First-principles data

Crystal & Symmetry & Case & Functional & Static refractive index (HSE06, independent-particle approximation) & Long-wavelength birefringence in the independent-particle approximation with HSE06 bands \\
\hline
GaSiO$_{3}$ & P1 & wavelength: 248 & HSE06 with independent particles, at long wavelengths & 1.69 & 0.083 \\